First-principles data

Compound & Symmetry & Case & Theory & Remark & Result & expt. \\
\hline
Ni1 U6 & I4/mcm, no. 140 & - & r2SCAN meta-GGA & - & absorption cross section per unit volume of a small sphere in water from 400 to 700 nm 8.1 μm²/μm³; absorption cross section per unit volume of a small sphere in water from 700 to 1350 nm 2.2 μm²/μm³ & - \\
Ca2 La1 Pt2 & P2$_{1}$/m, no. 11 & - & r2SCAN meta-GGA & - & K$_{0}$ 54 GPa & - \\
Ga1 Pd5 Si1 & P4/mmm, no. 123 & - & r2SCAN meta-GGA & - & lightness (L*) 84; CIELAB a* (+ red, − green) -2; b* 3; C* value in CIELAB color space 4 & - \\
Br4 Ga1 Li1 & P2$_{1}$/c, no. 14 & - & r2SCAN+rVV10 & - & Li-projected mean phonon frequency 213 cm-1; Ga-projected mean phonon frequency 191 cm-1; Br-projected mean phonon frequency 105 cm-1 & - \\
N4 Ta2 Zn1(111) & Fd$\bar{3}$m, no. 227 & top layer a half layer of Ta, then Zn & r2SCAN meta-GGA & - & specific surface energy 1.66 J/m² & - \\
Br3 Cs1 Mn1 & P6$_{3}$/mmc, no. 194 & - & HSE06 hybrid DFT & - & calculated electronic band gap 4.75 eV & - \\
NdVO4 & I41/amd & - & revPBE+D3 & - & E$_{f}$ -2.89 eV/atom & - \\
TiCo2Al2 & I4/mmm & - & DFT-LDA & - & magnetic moment 0.49 μ_B/atom & - \\
As2 Ce3 N2 & C2/m, no. 12 & - & r2SCAN meta-GGA & - & b-axis electron effective mass 8.2 m_e; electron m* at 8° relative to the c axis 9.9 m_e & - \\
Ge6 Ni6 Sc1 & P6/mmm, no. 191 & - & r2SCAN meta-GGA & - & shear modulus G 76 GPa; Young's modulus E 196 GPa & - \\
Ga3 Ni1 Rh4 & R$\bar{3}$m, no. 166 & - & r2SCAN meta-GGA & - & reflectance at a wavelength of 450 nm 55 %; reflectance at a wavelength of 550 nm 54 %; reflectance at a wavelength of 633 nm 54 %; reflectance at a wavelength of 650 nm 54 % & - \\
C$_{3}$H$_{5}$F$_{5}$N$_{2}$O$_{2}$V$_{2}$ & P2$_{1}$, no. 4 & - & r2SCAN+rVV10 & - & V 3d orbital occupancy per atom 2.9; centre of gravity of the occupied V 3d states with respect to the top of the valence band -3.59 eV; C 2p orbital occupancy per atom 2.6; centre of gravity of the occupied C 2p states with respect to the top of the valence band -5.84 eV; O 2p orbital occupancy per atom 4.6; centre of gravity of the occupied O 2p states with respect to the top of the valence band -3.56 eV & - \\
Hf2 Ir1 N1 Zr1 & Cmcm, no. 63 & - & r2SCAN meta-GGA & - & ρλ along the worst axis 33.3 ×10⁻¹⁶ Ω m² & - \\
CoNi2Pd6 & Fmmm & - & r2SCAN meta-GGA & - & theoretical density 11 g/cm3 & - \\
Co7 Sn1 & Fm$\bar{3}$m, no. 225 & +1.6% strain applied along the [110] axis & DFT (PBEsol) & - & cell volume per atom 11.5 A^3/atom & - \\
PdCoO$_{2}$ delafossite & - & substitutional Ga on the Pd site, 1 in every 7 substituted & vdW-DF2 & - & electronic density of states near the Fermi level (within about 0.4 eV) 0.304 states/eV per atom & - \\
Ti3Co2NiSi3 & Cm & +1.5% biaxial strain in the (001) plane & DFT (PBEsol) & - & cell volume per atom 14.3 A^3/atom & - \\
Tutton salt Rb$_{2}$Mg(SeO$_{4}$)$_{2}$·6H$_{2}$O & - & - & HSE06 hybrid DFT & - & calculated smallest valence-to-conduction band separation at the same k-point 6.24 eV; calculated band gap including spin-orbit coupling 6.24 eV & - \\
Br2 H6 N2 Ni1 & C2/m, no. 12 & - & r2SCAN+U+rVV10 & - & electron DOS effective mass 7.9 m_e; effective density of states in the conduction band at 300 K 5.6e+20 cm⁻³; energy offset of the next same-spin conduction band 0.57 eV; effective mass of a hole (m*$_{h}$) 3.3 m_e; DOS effective mass m*$_{DOS}$ (holes) 6.3 m_e; valence-band effective DOS at 300 K 4e+20 cm⁻³ & - \\
RuAl2 & Fddd & - & r2SCAN meta-GGA & - & E$_{f}$ -0.77 eV/atom & - \\
tetragonal PbVO$_{3}$(100) & - & - & r2SCAN meta-GGA & - & specific surface energy 0.78 J/m² & - \\
As1 Cd2 Sb3 Sn2 & C2, no. 5 & neutral antisite As on the Sn sublattice, periodic cell with 32 atoms & DFT (PBEsol) & - & calculated gap between the highest occupied and lowest unoccupied levels 0.000 eV & - \\
Co1 Fe6 Rh1 & P4/mmm, no. 123 & - & r2SCAN meta-GGA & - & partial DOS of Fe 3d states at E$_{F}$ per eV and Fe atom 0.26; partial DOS of Co 3d states at E$_{F}$ per eV and Co atom 0.26; partial DOS of Rh 4d states at E$_{F}$ per eV and Rh atom 0.23 & - \\
Ba6 O15 Pd5 & C2, no. 5 & - & r2SCAN shifted to the HSE06 gap & - & direct absorption onset at α = 1 μm⁻¹ 2.83 eV; calculated absorption onset energy minus bandgap 0.09 eV; direct absorption onset at α = 10 μm⁻¹ 3.44 eV; absorption coefficient at 589 nm from direct transitions 0.00 per μm; ideal PCE at 0.5 μm absorber thickness (direct transitions only) 6.4 % & - \\
a-Cu-Zr-P-Fe (23 at.% Zr, 22 at.% P and 21 at.% Fe, balance Cu) & - & - & r2SCAN meta-GGA & a learned potential made the glass; this method failed its lab check & vibrational thermal conductivity κ$_{vib}$ (300 K) 0.60 W/(m·K) & - \\
C & Fd$\bar{3}$m, no. 227 & with r2SCAN cell and atomic positions & r2SCAN0 & - & calculated electronic band gap 6.15 eV & band gap 5.4 eV (diamond, 298 K) \\
CuGa3P2Se2 & P-4m2 & - & HSE06 hybrid DFT & - & calculated smallest valence-to-conduction band separation at the same k-point 1.57 eV; calculated band gap including spin-orbit coupling 1.55 eV & - \\
C8H8Ag2N6O7S & Cc & - & r2SCAN+rVV10 & - & cell volume per atom 11.0 A^3/atom & - \\
Sc5 Zr2 & C2/c, no. 15 & - & r2SCAN meta-GGA & - & elastic modulus c$_{11}$ 112 GPa; elastic modulus c$_{12}$ 40.2 GPa; elastic modulus c$_{13}$ 40.0 GPa; elastic modulus c$_{22}$ 122 GPa; elastic modulus c$_{23}$ 40.5 GPa; elastic modulus c$_{33}$ 116 GPa & - \\
Li3TlTiS4 & P-43m & Mg on Li's site & r2SCAN+rVV10 with HSE06 band edges & - & ZPL energy for hole capture by the 0 charge state 2.77 eV; Franck–Condon relaxation energy on hole trapping by the 0 charge state 0.26 eV; average phonon energy for hole capture in charge state 0 45 meV; S (Huang–Rhys, lower bound) for h⁺ capture at q = 0 5.9; ΔE$_{b}$ (classical, nonradiative hole capture, q = 0) 6.01 eV; emission maximum assuming radiative hole capture by a center of charge 0 2.51 eV & - \\
Ru1 V3 & Fm$\bar{3}$m, no. 225 & - & r2SCAN meta-GGA & - & K$_{0}$ 241 GPa & - \\
Cu1 Mn1 O4 V1 & Cmcm, no. 63 & - & r2SCAN+U with the gap of HSE06, with independent particles & - & k$_{film}$(365 nm) 0.75; n (film, λ = 365 nm) 2.68 & - \\